DFT results

crystal, symmetry, case, functional, result, lab value
fluorite-type CoSi2, Fm-3m, -1% uniaxial strain along [001], PBEsol, crystal density 5.113 g cm⁻³; average nearest-neighbor distance ⟨dNN⟩ 2.298 angstrom; shortest bond length from Si to its first coordination sphere 2.298 angstrom; maximum first-shell bond length around silicon 2.298 angstrom; mean transverse strain ε_trans 0.377 %, unstrained CoSi2 (Fm-3m): density 4.9 g/cm³ (300 K)
BaPdO2, P4/mmm, -, r2SCAN, crystal density 7.20 g cm⁻³; energy of cohesion 4.71 eV/atom; N(EF) 0.38 per eV per atom, -
Y3Mg3BeSi2, P-62m, -, r2SCAN, crystal density 3.54 g cm⁻³; energy of cohesion 3.87 eV/atom; N(EF) 0.40 per eV per atom, -
LuMgPd2, P4/mmm, -, PBEsol, crystal density 9.71 g cm⁻³; N(EF) 0.38 per eV per atom, -
orthorhombic Sr₂Rh₅B₄, Fmmm, -, PBE, crystal density 7.64 g cm⁻³; energy above the lowest-energy combination of other phases -1 meV/atom; energy of cohesion 5.73 eV/atom; N(EF) 0.44 per eV per atom, -
tetragonal ZnP₂ (zinc diphosphide), P4₃2₁2, -, r2SCAN, crystal density 4.03 g cm⁻³; energy above the lowest-energy combination of other phases 180 meV/atom; energy of cohesion 2.90 eV/atom, ZnP2 (phase not stated): density 3.51 g/cm³
wolframite InTaO4, P2/c, -, r2SCAN, crystal density 8.24 g cm⁻³; energy above the lowest-energy combination of other phases -58 meV/atom; energy of cohesion 6.25 eV/atom, -
CaLaO(BO3), R32, -, r2SCAN, crystal density 4.49 g cm⁻³; energy of cohesion 6.67 eV/atom, -
hexagonal B₄C₃, P6₃/m, -, r2SCAN, crystal density 2.40 g cm⁻³; energy of cohesion 6.72 eV/atom, -
TaV2B6, P6/mmm, -, r2SCAN, crystal density 7.81 g cm⁻³; energy of cohesion 6.79 eV/atom; N(EF) 0.36 per eV per atom, -
hexagonal RbNa₂Zn₃As₃, P6₃22, -, r2SCAN, crystal density 4.15 g cm⁻³; energy of cohesion 2.28 eV/atom, -
tetragonal ordered Sr₀.₅Ca₀.₅Tl₃, P4/mmm, -, r2SCAN, crystal density 9.65 g cm⁻³; energy above the lowest-energy combination of other phases 16 meV/atom; energy of cohesion 2.34 eV/atom; N(EF) 0.50 per eV per atom, -